compound  space group  theory  remark  net magnetic moment [μB per formula unit]
MgTcRuB2  Pmc21  DFT-PBEsol  -  0.00
Hf2MnZn6  P-3m1  DFT-r2SCAN  -  0.00
Sc-Zr-In compound Sc6ZrIn3  No. 11  DFT-r2SCAN  -  0.00
magnesium tin oxide (MgSn2O5)  No. 63  r²SCAN+rVV10  -  0.00
CoMo2S4  C2/m  DFT-r2SCAN  -  0.00
nickel vanadium fluoride (NiV2F12)  No. 2  HISS  -  2.00
Mn-Fe compound MnFe2  No. 164  DFT-PBEsol  another spin order may be lower  5.17
cotunnite-type BaH2  -  optB86b-vdW  -  0.00
Fe2S3N  No. 9  r²SCAN+rVV10  another spin order may be lower  0.97
AgI  Pnma  HSE06+D3  -  0.00
HgZn7Te8  F-43m  r²SCAN+rVV10  -  0.00
CdGa2O4 spinel  -  DFT-r2SCAN  -  0.00
strontium scandium iridium oxide (SrSc2IrO6)  No. 62  DFT-r2SCAN  -  0.00
cesium silver zinc arsenide (Cs5Ag5ZnAs4)  No. 10  r²SCAN+rVV10  -  0.00
strontium cobalt aluminum oxide (Sr2CoAlO5)  No. 46  DFT-r2SCAN  -  0.00
lithium beryllium vanadium oxide (LiBeVO4)  No. 146  DFT-r2SCAN  -  0.00
Te17Se12  No. 1  r²SCAN+rVV10  -  0.00
sodium aluminum chromium fluoride (Na2AlCrF8)  No. 65  r²SCAN+U  -  3.0
platinum tin oxide (PtSnO4)  No. 12  DFT-r2SCAN  -  0.00
MgPdGeO4  Imma  DFT-r2SCAN  -  0.00
Mn-Ni-Al compound MnNi2Al5  No. 139  WC  -  2.28
manganese rhenium cadmium germanide (Mn2ReCdGe2)  No. 66  DFT-PBEsol  another spin order may be lower  4.19
Ni12Ge3Te2  No. 119  r²SCAN+rVV10  -  0.00
VMo4S4Se6  P3m1  DFT-HSE06  another spin order may be lower  1.19